Computed values

When a (10-11) slab of LuTaP2 (P63/mmc) is calculated with r2SCAN, the surface formation energy is 1.75 J/m2. When Fe2TaGa (Fm-3m) is calculated with r2SCAN, the spectral reflectance R(λ) at 450 nm is 45 %, the spectral reflectance R(λ) at 550 nm is 47 %, the spectral reflectance R(λ) at 633 nm is 48 % and the spectral reflectance R(λ) at 650 nm is 48 %. When Al4ZrTi2O12 (R-3) (ε_[11-20] = +3%, uniaxial) is calculated with PET-OMat-S (machine-learned potential), the volume per atom is 10.1 Å^3/atom. When Ca2NiTeO6 (P21/c) is calculated with r2SCAN+U, the maximum integrated spin magnetization within an atomic sphere is 1.71 μ_B and the energy difference E_non-AM − EAM between the most stable non-altermagnetic and altermagnetic orders is -0.3 meV per magnetic atom. When ScHf3Pt12 (P4/mmm) is calculated with r2SCAN, the Sc 3d partial density of states at the Fermi level per eV per Sc atom is 0.056, the Hf 5d partial density of states at the Fermi level per eV per Hf atom is 0.072 and the Pt 5d partial density of states at the Fermi level per eV per Pt atom is 0.30. When Bi2Al2Te5 (P-3m1) is calculated with vdW-DF-cx, the ρ_calc is 7.03 g/cm^3, the energy relative to competing phases is 98 meV per atom and the DOS(EF) is 0.43 per eV per atom. We ran r2SCAN on silver bismuthate (AgBiO3) (C2/m) and found that its mean bond length at the Bi site for 6-fold coordination is 2.136 Å. We ran HSE06 on Al2CrO5 (C2/c) and found that its max abs(m) in Cr atomic spheres is 1.73 μ_B. We ran DD-r2SCANH with spin-orbit coupling on Hg3AsS4Cl (P63mc) and found that its offset of the lowest direct gap above the band gap computed with DD-r²SCANH is 0.44 eV. When YRh2In5 (Immm) is calculated with r2SCAN, the formation energy per atom is -0.46 eV/atom. We ran r2SCAN+rVV10 on Ba2SiSe4 (P21/m) and found that its m*h,b is 0.24 m_e, its mh at 9° to [001] is 6.1 m_e and its hole effective mass at 9° from the normal to the bc plane is 7.0 m_e. When PdCoAu6 (I4/mmm) is calculated with EAM (force field), the volume per atom is 16.0 Å^3/atom. When ScLiO2 (P63/mmc) is calculated with r2SCAN+D3(BJ)-ATM, the formation energy per atom is -3.10 eV/atom. We ran r2SCAN on Cu7Al3 (C2/m) and found that its stiffness matrix element C11 is 261 GPa, its stiffness matrix element C12 is 114 GPa, its stiffness matrix element C13 is 70.8 GPa, its stiffness matrix element C22 is 197 GPa, its stiffness matrix element C23 is 134 GPa and its stiffness matrix element C33 is 240 GPa. We ran r2SCAN on Ti2CoB2 (P4/mbm) and found that its resistivity–mean free path product along the worst axis is 18.3 ×10⁻¹⁶ Ω m² and its spin polarization of the current is 53 %. When HfTi2Ge (Cmcm) is calculated with r2SCAN, the magnitude of the Ge quadrupole coupling constant is 6.06 MHz and the frequency of the uppermost Ge NQR line is 1.00 MHz. We ran r2SCAN on Sr2Pd4In5 (Fmmm) and found that its ⟨q_Bader⟩(Sr) is 1.42 e, its ⟨q_Bader⟩(Pd) is -0.85 e and its ⟨q_Bader⟩(In) is 0.11 e. When Y3Pd3Cu2 (Cmcm) is calculated with r2SCAN, the g(EF) is 0.52 per eV per atom. We ran r2SCAN+rVV10 on TiAsTe4 (C2/m) and found that its calculated band gap including spin-orbit coupling is 0.00 eV. We ran vdW-DF3-opt1 on Ta2Pd (Fmmm) and found that its wavenumber of the lowest-lying optical phonon at the Brillouin zone centre (negative if imaginary) is 85.11 cm-1. We ran r2SCAN on strontium hexafluorozirconate (SrZrF6) (Fm-3m) and found that its rigidity modulus is 18.8 GPa, its modulus of elasticity is 50.2 GPa, its Poisson's ratio (μ) is 0.34, its ρ_calc is 2.79 g/cm^3, its K is 51.4 GPa and its Ranganathan–Ostoja-Starzewski anisotropy index is 12. We ran Boltzmann equation in r2SCAN on Na2Cd3SnO6 (P3112) (temperature: 300) and found that its ⟨Γ/ω⟩ (phonon BTE, r2SCAN, 300 K) is 3.28 % and its fraction of the phonon thermal conductivity carried by interband tunneling at 300 K (r2SCAN BTE) is 22.08 %. When Rh4PdZn5 (P4/mmm) is calculated with r2SCAN, the 4d orbital population per Rh atom (occupied states) is 8.7, the centre of gravity of the occupied Rh 4d states with respect to the Fermi energy is -1.94 eV, the 4d orbital population per Pd atom (occupied states) is 9.6, the centre of gravity of the occupied Pd 4d states with respect to the Fermi energy is -3.04 eV, the 3d orbital population per Zn atom (occupied states) is 10 and the centre of gravity of the occupied Zn 3d states with respect to the Fermi energy is -6.81 eV. We ran r2SCAN on BaPd2In5 (Immm) and found that its ε″ (interband, 3 eV) is 8.7 and its ε″ (interband, 5 eV) is 4.8.